Simulation summary

At the r2SCAN+rVV10 level, C$_{16}$H$_{18}$ClNO$_{2}$ (space group P2$_{1}$, No. 4) shows a nearest neighbours (H–N) of 1.04 Å, a nearest neighbours (C–H) of 1.08 Å, a nearest neighbours (C–O) of 1.25 Å, a nearest neighbours (C–C) of 1.39 Å and a nearest neighbours (C–Cl) of 1.74 Å. At the r2SCAN+U level, RbCrV$_{2}$O$_{7}$ (space group P2/c, No. 13) shows a mean phonon frequency (Rb) of 82 cm-1, a mean phonon frequency (Cr) of 311 cm-1, a mean phonon frequency (V) of 365 cm-1 and a mean phonon frequency (O) of 461 cm-1. At the r2SCAN level, HgZnSi$_{2}$P$_{4}$ (space group I$\bar{4}$, No. 82) shows a lowest optical phonon at the zone centre (negative if imaginary) of 69.61 cm⁻¹, a mean lattice thermal conductivity at 300 K of 9.109 W/(m K), a lattice thermal conductivity across the c axis at 300 K of 9.429 W/(m K), a lattice thermal conductivity along the c axis at 300 K of 8.469 W/(m K) and a mean lattice thermal conductivity at 300 K with a single isotope of each element of 9.300 W/(m K). According to SevenNet-0 (machine-learned potential), HfTiAl2 (space group P4/mmm) has a lowest optical phonon at the zone centre (negative if imaginary) of 143.7 cm⁻¹. According to r2SCAN, LaAc3Al4O12 (space group R-3m) has a mean Bader charge (La) of 2.16 e, a mean Bader charge (Al) of 2.59 e, a mean Bader charge (Ac) of 2.27 e and a mean Bader charge (O) of -1.61 e. At the r2SCAN level, RbSbO2 (space group C2/c) (at 300 K) shows a frequency below which heat is carried (50%) of 43 cm-1 and a frequency below which heat is carried (90%) of 323 cm-1. According to HSE06, a Li$_{\mathrm{Zn}}$ center in CdZn$_{4}$Se$_{4}$S (space group Imm2, No. 44) (site 4d at 0 0.4 0.02) has a transition level above valence band (0/-1) of 0.07 eV and a transition level below conduction band (0/-1) of 2.23 eV. According to r2SCAN+rVV10, monolayer In2Se3-tet stacked on monolayer TeO$_{2}$ has a binding energy of 13.1 meV/Å², a spacing of 3.16 Å and an interface dipole of 0.0237 eV.